When KSrMnCl₆ [No. 15] is calculated with r²SCAN+U+rVV10, the energy above the hull (EAH) is 84 meV atom⁻¹ and the theoretical density is 2.50 g/cc.

When Y₂AtBr₂ [No. 12] is calculated with r²SCAN+rVV10, the energy above the hull (EAH) is 21 meV atom⁻¹, the theoretical density is 5.61 g/cc and the formation energy E_f calculated with spin–orbit coupling (SOC) is -1.476 eV/atom.

When RbTlAgF₃ [No. 11] is calculated with DFT (r2SCAN), the energy above the hull (EAH) is 48 meV atom⁻¹, the E_coh is 3.37 eV/atom, the theoretical density is 6.92 g/cc and the formation energy E_f calculated with spin–orbit coupling (SOC) is -1.963 eV/atom.

When ZnNiSnO(PO₄)₂ [No. 62] is calculated with r²SCAN+U, the energy above the hull (EAH) is 68 meV atom⁻¹, the theoretical density is 4.33 g/cc and the formation energy E_f calculated with spin–orbit coupling (SOC) is -2.075 eV/atom.

When Rb3ThNp3Se8 [C2/m] is calculated with r²SCAN+rVV10, the energy above the hull (EAH) is 51 meV atom⁻¹, the E_coh is 4.81 eV/atom, the theoretical density is 5.85 g/cc and the formation energy E_f calculated with spin–orbit coupling (SOC) is -1.752 eV/atom.

When Cd₅ZnBr₁₂ [No. 12] is calculated with r²SCAN+rVV10, the energy above the hull (EAH) is 11 meV atom⁻¹, the E_coh is 2.48 eV/atom and the theoretical density is 5.21 g/cc.

When LiZnNiF6 [P42nm] is calculated with r²SCAN+U, the energy above the hull (EAH) is 17 meV atom⁻¹ and the theoretical density is 4.32 g/cc.

When CaGe₃Se₄ [No. 6] is calculated with DFT (r2SCAN), the energy above the hull (EAH) is 72 meV atom⁻¹, the E_coh is 3.67 eV/atom and the theoretical density is 4.81 g/cc.

We ran r²SCAN+rVV10 on YInSe₃ [No. 160] and found that its energy above the hull (EAH) is 26 meV atom⁻¹, its E_coh is 4.43 eV/atom and its theoretical density is 5.12 g/cc.

When Tl₂In₃GaI₆ [No. 12] is calculated with r²SCAN+rVV10, the energy above the hull (EAH) is 71 meV atom⁻¹, the E_coh is 2.54 eV/atom, the theoretical density is 5.47 g/cc and the formation energy E_f calculated with spin–orbit coupling (SOC) is -0.468 eV/atom.

We ran r²SCAN+rVV10 on Na₂PuSbTe₄ [No. 10] and found that its energy above the hull (EAH) is 8 meV atom⁻¹, its E_coh is 3.29 eV/atom, its theoretical density is 6.01 g/cc and its formation energy E_f calculated with spin–orbit coupling (SOC) is -0.922 eV/atom.

When CoMn₃O₈ [No. 166] is calculated with r²SCAN+U+rVV10, the energy above the hull (EAH) is 110 meV atom⁻¹ and the theoretical density is 4.71 g/cc.

When C₁₆H₁₄O₆ [No. 32] is calculated with r²SCAN+rVV10, the energy above the hull (EAH) is 246 meV atom⁻¹, the E_coh is 5.12 eV/atom and the theoretical density is 1.58 g/cc.

When Sr2CuO2F2 [I4/mmm] is calculated with DFT (r2SCAN), the energy above the hull (EAH) is 22 meV atom⁻¹, the E_coh is 5.04 eV/atom and the theoretical density is 5.11 g/cc.

When TlAgPb₂Cl₆ [No. 146] is calculated with r²SCAN+rVV10, the energy above the hull (EAH) is 81 meV atom⁻¹, the E_coh is 3.15 eV/atom, the theoretical density is 5.20 g/cc and the formation energy E_f calculated with spin–orbit coupling (SOC) is -1.105 eV/atom.

When BaCaAuN [Cmcm] is calculated with DFT (r2SCAN), the energy above the hull (EAH) is 0.0 meV atom⁻¹, the E_coh is 3.93 eV/atom, the theoretical density is 6.80 g/cc and the formation energy E_f calculated with spin–orbit coupling (SOC) is -0.830 eV/atom.

When Ag₃TaI₂F₆ [No. 12] is calculated with DFT (r2SCAN), the energy above the hull (EAH) is 2 meV atom⁻¹, the E_coh is 4.11 eV/atom, the theoretical density is 5.70 g/cc and the formation energy E_f calculated with spin–orbit coupling (SOC) is -2.071 eV/atom.

When alpha-sodium monouranate is calculated with DFT (r2SCAN), the energy above the hull (EAH) is 0.0 meV atom⁻¹, the E_coh is 5.53 eV/atom, the theoretical density is 5.97 g/cc and the formation energy E_f calculated with spin–orbit coupling (SOC) is -2.847 eV/atom. Experiment gives it a formation enthalpy of -2.8098 eV/atom (α, 298.15 K, solution calorimetry). Experiment gives Na2UO4 (phase not stated) a density of 5.51 g/cm³.

When RhTiF₆ [No. 2] is calculated with r²SCAN+U, the energy above the hull (EAH) is 65 meV atom⁻¹ and the theoretical density is 4.16 g/cc.

We ran r²SCAN+rVV10 on CsGd₂CuS₄ [No. 63] and found that its energy above the hull (EAH) is 0.0 meV atom⁻¹, its E_coh is 5.13 eV/atom and its theoretical density is 5.43 g/cc.

We ran r²SCAN+rVV10 on Fr4AlSbCl12 [P4/mmm] and found that its energy above the hull (EAH) is 0.0 meV atom⁻¹, its theoretical density is 4.39 g/cc and its formation energy E_f calculated with spin–orbit coupling (SOC) is -1.836 eV/atom.

When C₁₀H₁₆N₂S₂ [No. 15] is calculated with r²SCAN+rVV10, the energy above the hull (EAH) is 121 meV atom⁻¹, the E_coh is 4.45 eV/atom and the theoretical density is 1.44 g/cc.

We ran r²SCAN+U+rVV10 on RbGeVBr₆ [No. 149] and found that its energy above the hull (EAH) is 75 meV atom⁻¹ and its theoretical density is 3.72 g/cc.

When Ba₂Cu₂Cd₂S₅ [No. 12] is calculated with DFT (r2SCAN), the energy above the hull (EAH) is 9 meV atom⁻¹, the E_coh is 3.86 eV/atom and the theoretical density is 5.13 g/cc.

When lead tetrachloride [No. 15] is calculated with r²SCAN+rVV10, the energy above the hull (EAH) is 109 meV atom⁻¹, the E_coh is 2.52 eV/atom, the theoretical density is 3.93 g/cc and the formation energy E_f calculated with spin–orbit coupling (SOC) is -0.818 eV/atom.

When Ca₅Sn₂As₆ [No. 55] is calculated with r²SCAN+rVV10, the energy above the hull (EAH) is 0.0 meV atom⁻¹, the E_coh is 3.85 eV/atom, the theoretical density is 4.46 g/cc and the formation energy E_f calculated with spin–orbit coupling (SOC) is -1.055 eV/atom.

We ran DFT (r2SCAN) on Rb₂KMnH₆ [No. 225] and found that its energy above the hull (EAH) is 10 meV atom⁻¹, its E_coh is 2.18 eV/atom and its theoretical density is 2.88 g/cc.

We ran r²SCAN+rVV10 on Cs4AuCl3 [Cmmm] and found that its energy above the hull (EAH) is 60 meV atom⁻¹, its E_coh is 3.13 eV/atom, its theoretical density is 4.08 g/cc and its formation energy E_f calculated with spin–orbit coupling (SOC) is -1.760 eV/atom.

We ran DFT (r2SCAN) on MnRh₅Se₈ [No. 216] and found that its energy above the hull (EAH) is 42 meV atom⁻¹, its E_coh is 4.14 eV/atom and its theoretical density is 7.04 g/cc.

When AgScZrSe4 [Imma] is calculated with r²SCAN+rVV10, the energy above the hull (EAH) is 6 meV atom⁻¹, the E_coh is 4.85 eV/atom and the theoretical density is 5.33 g/cc.

When CaCuScTe₃ [No. 12] is calculated with r²SCAN+rVV10, the energy above the hull (EAH) is 83 meV atom⁻¹, the E_coh is 4.19 eV/atom, the theoretical density is 5.49 g/cc and the formation energy E_f calculated with spin–orbit coupling (SOC) is -1.168 eV/atom.

When TlCaTaS₄ [No. 11] is calculated with r²SCAN+rVV10, the energy above the hull (EAH) is 70 meV atom⁻¹, the E_coh is 4.93 eV/atom, the theoretical density is 4.89 g/cc and the formation energy E_f calculated with spin–orbit coupling (SOC) is -1.298 eV/atom.